First-principles data

formula & symmetry & case & theory & remark & cleavage energy E_cl [J/m^2] \\
\hline
Hf2ZrS2Se4 & Cm & sheet, 2 layers & MACE-MPA-0+D3(BJ) (machine-learned potential) & - & 0.45 \\
1T-tin diselenide & - & 2D slab, layer count 1 & CHGNet 0.3.0+D3(BJ) (machine-learned potential) & - & 0.39 \\
Bi4AsTe4Cl & C2/m & 2D slab, layer count 1 & PBE+D3(BJ) & - & 0.46 \\
2H β-gallium selenide & - & 2D slab, 2L & PBE+D3(BJ) & - & 0.31 \\
Sb4SSe2Te3 & Cm & 2D slab, layer count 1 & PET-MAD-S 1.6+D3(BJ) (machine-learned potential) & - & 0.33 \\
MgZnBr4 & C2/m & 2D slab, 3L & PBE+D3(BJ) & - & 0.22 \\
Sb2Se3 (antimony triselenide) & Pnma & 2D slab, layer count 1 & MACE-MPA-0+D3(BJ) (machine-learned potential) & - & 0.52 \\
CdTeMoO6 & P-421m & 2D slab, 2L & rev-vdW-DF2 & - & 0.45 \\
3R-WS2 & R3m & sheet, 1 layer & PET-OMat-S+D3(BJ) (machine-learned potential) & - & 0.53 \\
LiOH (lithium hydroxide) & P4/nmm & 2D slab, 3L & PBE+D3(BJ) & - & 0.47 \\
Hf2ZrSe6 & C2/m & 2D slab, 3L & PBE+D3(BJ) & - & 0.47 \\
ScSbSTe2 & R3m & sheet, 3 layers & PBE+D3(BJ) & - & 0.89 \\
MgAl2H8 (magnesium aluminum hydride) & P-3m1 & 2D slab, 2L & SevenNet-0+D3(BJ) (machine-learned potential) & - & 0.39 \\
3R-molybdenum disulphide & R3m & 2D slab, 4L & SevenNet-0+D3(BJ) (machine-learned potential) & - & 0.51 \\
BaSnPCl & R3m & 2D slab, 2L & rev-vdW-DF2 & - & 0.34 \\
InGaS2 & P63mc & 2D slab, 4L & r2SCAN+D4 & - & 0.25 \\
NbWS4 & Cm & sheet, 2 layers & PBE+D3(BJ) & - & 0.63 \\
BiSb7Te12 & R3m & sheet, 2 layers & PET-OMat-S+D3(BJ) (machine-learned potential) & - & 0.39 \\
ZnSnS2 & R3m & 2D slab, layer count 1 & rev-vdW-DF2 & - & 0.28 \\
graphite (carbon) & P63/mmc & 2D slab, 5L & rev-vdW-DF2 & doubtful & 0.39 \\
MoSeTe & R3m & 2D slab, 2L & PET-OMAD-S+D3(BJ) (machine-learned potential) & - & 1.04 \\
HfSSe & P-3m1 & sheet, 2 layers & DFT (LDA) & - & 0.22 \\
SO6I2 & C2/c & sheet, 2 layers & MACE-MPA-0+D3(BJ) (machine-learned potential) & - & 0.41 \\
YBiSSe2 & R3m & 2D slab, layer count 1 & DFT (LDA) & - & 0.28 \\